LiAlSiGeO6 in P2, #3 by SevenNet-0 (machine-learned potential) → cell volume V 142.4 Å³, number of atoms in the cell 10
Fe2TiO6 in P3, #143 by r2SCAN meta-GGA → cell volume V (9 atoms) 87.84 Å³
Fe6Al5Ga3 in Pm by DFT (PBEsol) → cell volume V (14 atoms) 183.2 Å³
Y4Hf3 in I4/mmm, #139 by r2SCAN meta-GGA → cell volume V (Z = 2) 389.7 Å³
Ni3Ir4Zn in P-6m2 by r2SCAN meta-GGA → cell volume V 104.3 Å³, number of formula units Z 1
Na2TlPS4 in I-42m, #121 by HSE06 hybrid DFT → cell volume V (16 atoms) 406.0 Å³, volume per atom 25.38 Å³
LaTaO2S2 in R-3m, #166 by SevenNet-0 (machine-learned potential) → cell volume V (hexagonal axes) 300.2 Å³, number of formula units Z 3
Mo5Ni4 in I4/mmm, #139 by DFT (PBEsol) → cell volume V 235.7 Å³, number of atoms in the cell 18, volume per atom 13.09 Å³